Calculated properties

Heusler YAu2In [Fm-3m] by DFT-PBEsol => N(E) within ~0.2 eV of EF 0.407 states/eV per atom, average band velocity magnitude at EF 8.392 10⁵ m/s
Bi2Te3-type In2Te3 [R-3m], +0.75% uniaxial strain along [11-20] by rVV10 => N(E) within ~0.2 eV of EF 0.313 states/eV per atom, strain-induced change in total energy 0.276 meV per atom, uniaxial stress (+ tensile, − compressive) 0.352 GPa
Nb8Ge (110) [Fmmm], 8.3 Å film by DFT-r2SCAN => N(E) within ~0.2 eV of EF 0.910 states/eV per atom
IrGa2 [P-62m] by DFT-r2SCAN => N(E) within ~0.2 eV of EF 0.262 states/eV per atom
ZrWCoSi2 [I-4m2], +3% biaxial strain in the (001) plane by PBEsol+SOC => N(E) within ~0.2 eV of EF 1.014 states/eV per atom, largest on-site spin moment 0.592 Bohr magnetons, maximum on-site orbital magnetic moment (absolute value) 0.023 Bohr magnetons
Co2PtAl3, film, in (110) orientation,, about 8 Å thick (on the ordered crystal's own axes), with Ru for the outermost Al by DFT-r2SCAN => N(E) within ~0.2 eV of EF 0.584 states/eV per atom, degree of spin polarisation around EF -31.97 %, largest on-site spin moment 1.894 Bohr magnetons
Y2NBi [P4/nmm], +4.5% shear strain between [100] and [001] by rMS-RPBEl => N(E) within ~0.2 eV of EF 0.082 states/eV per atom
HfMoN2 [Pmmn] by OFR2 => N(E) within ~0.2 eV of EF 0.524 states/eV per atom
W2Mo8Cr (100) [C2/m], 7.6 Å film by MS1 => N(E) within ~0.2 eV of EF 0.914 states/eV per atom
Nb2VSe4 [C2/m], (010) surface, 3.4 Å film by DFT-PBEsol (remark: not the ground state) => N(E) within ~0.2 eV of EF 0.742 states/eV per atom, degree of spin polarisation around EF 48.15 %, largest on-site spin moment 2.096 Bohr magnetons
hafnium ditelluride (HfTe2) [R-3m] by r²SCAN+D3(BJ) => N(E) within ~0.2 eV of EF 0.161 states/eV per atom
C2Si3 [Imma], at 1.5 GPa by OFR2 (remark: doubtful) => N(E) within ~0.2 eV of EF 0.184 states/eV per atom
Zr2Ti2BiSb [I4mm] by vdW-DF3-opt1 => N(E) within ~0.2 eV of EF 0.656 states/eV per atom
Ba2Ag2SnAs [P-6m2] by DFT-PBEsol => N(E) within ~0.2 eV of EF 0.575 states/eV per atom, Drude ħω_p (rms average over x, y and z) 2.924 eV, in-plane Drude plasma frequency 3.562 eV, unscreened plasma frequency along c 0.534 eV, direction-averaged ρλ 32.08 10⁻¹⁶ Ω m², in-plane ρλ product 22.98 10⁻¹⁶ Ω m²
Tl2Sc2Bi2S [I4/mmm] by rVV10 => N(E) within ~0.2 eV of EF 0.238 states/eV per atom
titanium monosilicide (TiSi) [Cmcm] by vdW-DF2 => N(E) within ~0.2 eV of EF 0.439 states/eV per atom, average band velocity magnitude at EF 2.845 10⁵ m/s